Computed values

Formula	Space group	System	Theory	Remark	Result	experimental value
Pt3TiC32S16F48	P-1, No. 2	-	r2SCAN+D4	-	volume per atom 14.4 Å^3/atom	-
interstitial H at the NiSi0.5Ge0.5(010)/Si0.5Ge0.5(001) interface	-	1.62 × 10¹⁴ atoms per square centimeter	HSE06	another sort of site lies lower; a nearly equal site gives another shift; an idealized interface; the same calculation in r2SCAN failed its lab check	segregation energy E_seg from the Si0.5Ge0.5 interior -1.27 eV; segregation energy E_seg from the NiSi0.5Ge0.5 interior -0.41 eV; partitioning energy (bulk NiSi0.5Ge0.5 minus bulk Si0.5Ge0.5) -0.86 eV; change in n-type Schottky barrier height (doped − undoped) 0.04 eV	-
Pt	Fm-3m	+2.25% biaxial strain in the (111) plane	optB86b-vdW	-	average DOS within approximately ±0.2 eV of the Fermi level 1.796 states/eV per atom; ⟨v_F⟩ 4.145 10⁵ m/s; Drude plasma energy ħω_p averaged over directions 8.631 eV; ω_p (basal plane) 8.298 eV; intraband plasma energy for polarisation parallel to the c axis 9.261 eV; direction-averaged resistivity scaling figure of merit (ρ_0λ) 3.715 10⁻¹⁶ Ω m²	unstrained Pt (Fm-3m): plasma energy 6.6 eV (300 K, infrared Drude fit), plasma energy 5.1 eV; unstrained Pt (fcc, Fm-3m): plasma energy 5.15 eV (optical)
Y3Cu2Zn	P4/mmm, No. 123	-	r2SCAN	-	unscreened free-electron (Drude) plasma energy 4.33 eV; minimum Drude plasma frequency over polarization directions 4.09 eV; first (lowest) plasmon energy 12.28 eV; −Re(ε)/Im(ε) at a wavelength of 633 nm 0.08; opaque-surface solar absorptance α_sol 42 %; daylight transmission at 10 nm thickness 40 %	-
K2Ca4Si8O21	P-1, No. 2	-	r2SCAN	-	enthalpy of formation -3.11 eV per atom	-
RbBaCl3	R-3, No. 148	-	r2SCAN	-	volume per atom 39.5 Å^3/atom	-
Tb4GaSbS9	Aea2, No. 41	-	optB86b-vdW	-	enthalpy of formation -1.67 eV per atom	-
CuAlxIn1−xS2 (x = 0.625)	I-42d, No. 122	configurationally random alloy	r2SCAN	-	volume per atom 19.4 Å^3/atom	-
TaPt	Pmma, No. 51	+2% uniaxial strain parallel to [001]	r2SCAN	-	average DOS within approximately ±0.2 eV of the Fermi level 0.802 states/eV per atom; ⟨v_F⟩ 3.932 10⁵ m/s; strain energy 6.720 meV/atom; tension-positive uniaxial stress 6.434 GPa	-
SrAg2S2	P-3m1	-	PET-MAD-S 1.6 (machine-learned potential)	-	volume per atom 22.4 Å^3/atom	-
Ba2Cu2CrF12	P-1, No. 2	-	r2SCAN	-	total magnetic moment per atom 0.00 μB/atom	-
Zr5Ge3N	P63/mcm	-	r2SCAN	-	superconducting pairing gap 0.051 meV; superconducting London penetration depth 88 nm; ξ 1000 nm; renormalized Sommerfeld coefficient γ_0(1 + λ_ep) 12 mJ/(K² mol of formula units); density of states at the Fermi level for both spins 0.39 per eV per atom; free-carrier plasma frequency 2.6 eV	-
VCoRhGa	F-43m	-	r2SCAN	-	calculated electronic band gap 0.00 eV	-
HfPtAl	P-62m, No. 189	-	r2SCAN	-	enthalpy of formation -1.11 eV per atom	-
amorphous 76.7HfO2-19.7MgO-3.6Al2O3 (mol%)	-	-	r2SCAN+rVV10	a learned potential made the glass	c_v (harmonic, 100 K) 0.124 kJ/(kg K); c_v (harmonic, 150 K) 0.189 kJ/(kg K); c_v (harmonic, 200 K) 0.241 kJ/(kg K); c_v (harmonic, 250 K) 0.281 kJ/(kg K); c_v (harmonic, 300 K) 0.310 kJ/(kg K); c_v (harmonic, 400 K) 0.347 kJ/(kg K)	-
C24H24N4O4Si	P-1, No. 2	-	r2SCAN+rVV10 shifted to the HSE06 gap	-	energy at which direct absorption first reaches 1 per micrometre 4.07 eV; calculated onset energy in excess of the band gap E_g 0.01 eV; energy at which direct absorption first reaches 10 per micrometre 4.10 eV; absorption coefficient at 589 nm from direct transitions 0.00 per μm; photovoltaic efficiency limit of a 0.5 μm film from direct optical transitions 0.0 %	-